Simulation summary

With DFT-r2SCAN, we obtain for Tm3Rh3Ga8 (Immm, orthorhombic) an ε″ (interband, 3 eV) of 18 and an ε″ (interband, 5 eV) of 9.0.
With DFT-r2SCAN, we obtain for CaLa8Rh4 (C2/m) an average Bader volume per Ca atom of 43.9 Å3, an average Bader volume per La atom of 33.4 Å3 and an average Bader volume per Rh atom of 33.8 Å3.
With r²SCAN+U, we obtain for V3O7 (I4/mmm) a V 3d PDOS at EF (states/eV/V atom) of 0.17 and an O 2p PDOS at EF (states/eV/O atom) of 0.022.
Calculations on Sc3AuAl3Sn2 (P-62m, hexagonal) with DFT-r2SCAN yield a Sc 3d PDOS at EF (states/eV/Sc atom) of 1.18, an Au 5d PDOS at EF (states/eV/Au atom) of 0.22, an Al 3p PDOS at EF (states/eV/Al atom) of 0.31, a Sn 5s PDOS at EF (states/eV/Sn atom) of 0.036 and a Sn 5p PDOS at EF (states/eV/Sn atom) of 0.25.
Calculations on Zn2PtO4 (P4322, tetragonal) with DFT-r2SCAN yield an rms displacement of Zn along c at 298 K of 0.077 Å, an rms displacement of Zn perpendicular to c at 298 K of 0.076 Å, an rms displacement of Pt along c at 298 K of 0.053 Å, an rms displacement of Pt perpendicular to c at 298 K of 0.053 Å, an rms displacement of O along c at 298 K of 0.073 Å and an rms displacement of O perpendicular to c at 298 K of 0.073 Å.
With DFT-r2SCAN, we obtain for Ca3LaRhO6 (R-3c) an average Bader volume per Ca atom of 11.8 Å3, an average Bader volume per La atom of 18.4 Å3, an average Bader volume per Rh atom of 11.2 Å3 and an average Bader volume per O atom of 13.5 Å3.
With DFT-r2SCAN, we obtain for MnZnSn4 (I4/mcm, tetragonal) a Mn 3d PDOS at EF (states/eV/Mn atom) of 0.79, a Zn 3d PDOS at EF (states/eV/Zn atom) of 0.014, a Sn 5s PDOS at EF (states/eV/Sn atom) of 0.059 and a Sn 5p PDOS at EF (states/eV/Sn atom) of 0.40.
With DFT-r2SCAN, we obtain for LaNi2Sb2 (C2/m) a minimum nickel–antimony bond distance d_min of 2.50 Å and a minimum lanthanum–nickel bond distance d_min of 3.27 Å.
With DFT-HSE06, we obtain for the B vacancy neighboring an As-on-B antisite in zinc-blende BAs a binding energy of the complex for (As_B–V_B)[+] from As_B[2+] + V_B[−] (positive = bound) of 1.49 eV, a binding energy of the complex for (As_B–V_B)[0] from As_B[+] + V_B[−] (positive = bound) of 2.03 eV and a binding energy of the complex for (As_B–V_B)[−] from As_B[+] + V_B[2−] (positive = bound) of 2.42 eV.
With HSE06 + SOC, we obtain for electrons in Ta2PdSe2S4 (C2/m) a thermopower S with 1e+19 carriers/cm³ at 900 K of -7 μV K⁻¹, a thermopower S with 1e+20 carriers/cm³ at 900 K of -15 μV K⁻¹ and a thermopower S with 1e+21 carriers/cm³ at 900 K of -46 μV K⁻¹.
Calculations on the neutral N vacancy (next to 6 Zr) in Zr4Ti3N7 (P-1, triclinic) (28-atom cell, from the pure elements) with MS1 (remark: doubtful: it includes the strain energy of another functional's geometry) yield a formation energy of 3.17 eV.
With DFT-r2SCAN, we obtain for SrPd2In (Pmma, orthorhombic) a spectral extent of optical hyperbolicity of 0.00 eV and an average interband contribution to Im(ε) in the 800–2500 nm range of 29.
Calculations on P replacing N neighboring Li replacing Ga in alpha-GaN with DFT-HSE06 (remark: Li_Ga–P_N(+4) can rearrange into a lower defect; Li_Ga–P_N(+4) has rearranged away from the named sites; Li_Ga–P_N can rearrange into a lower defect) yield a binding energy of the complex for (Li_Ga–P_N)[4+] from Li_Ga[+] + P_N[+] + 2 h⁺ (positive = bound) of 4.45 eV.
With HSE06+D3, we obtain for ordered CuGa0.5Al0.5Se2 (I-4, tetragonal) a ΔHf of -0.67 eV per atom.
Calculations on KTlS3 (Cmc21, orthorhombic) with DFT-HSE06 yield a calculated smallest valence-to-conduction band separation at the same k-point of 1.68 eV, a bandgap calculated with spin–orbit coupling (SOC) of 1.41 eV and a calculated lowest direct bandgap including spin-orbit interaction of 1.44 eV.
With r²SCAN+rVV10, we obtain for amorphous Sn0.48Zn0.37Ge0.15O1.63 (remark: a learned potential made the glass) a mean Born effective charge (BEC) on germanium atoms of 3.54 e, a mean Born effective charge (BEC) on oxygen atoms of -2.03 e, a mean Born effective charge (BEC) on tin atoms of 4.07 e and a mean Born effective charge (BEC) on zinc atoms of 2.22 e.
Calculations on Sc6Ge2Se3S (C2/m) with DFT-r2SCAN yield a minimum scandium–germanium bond distance d_min of 2.64 Å, a minimum scandium–sulfur bond distance d_min of 2.66 Å and a minimum scandium–selenium bond distance d_min of 2.76 Å.
With DFT-r2SCAN, we obtain for Si2CGe (Fmm2, orthorhombic) (-0.8% uniaxial strain along [001]) a lowest optical phonon frequency at Γ (imaginary shown as negative) of 161.2 cm^-1.
Calculations on beta-MoNi4 with DFT-r2SCAN yield a ⟨q_Bader⟩(Mo) of 0.78 e and a ⟨q_Bader⟩(Ni) of -0.20 e.
With AM05, we obtain for hexagonal-diamond Ge (-1.2% biaxial strain in the (11-20) plane) a calculated band gap of 0.00 eV.
Calculations on Er replacing Li in Li3Zn2SbO6 (C2/m, monoclinic) (site 4g at 0 0.33 0, in the growth that favours it most) with r²SCAN with HSE06 band edges yield a formation energy with the Fermi level at midgap of 0.33 eV.
Calculations on Cd2Be3STe4 (R3m, rhombohedral) with DFT-PBEsol yield a C13 of 32.62 GPa, a C33 of 114.8 GPa, a C44 of 22.01 GPa, a polycrystalline Poisson's ratio ν (Hill average) of 0.292, a speed of sound (longitudinal, polycrystalline) of 4.103 km/s and a transverse sound velocity vt of the polycrystalline aggregate of 2.223 km/s.
With DFT-HSE06, we obtain for C12H13CuN3O8 (P-1, triclinic) a maximum absolute local magnetic moment on Cu (atomic-sphere integration) of 0.77 Bohr magnetons.
With DFT-r2SCAN, we obtain for the (10-1) surface of SrTa2O6 (C2/m, monoclinic) (outermost layer O, subsurface O and Ta) a shift of the outer O atoms toward the vacuum, relative to the slab midplane of -0.02 Å.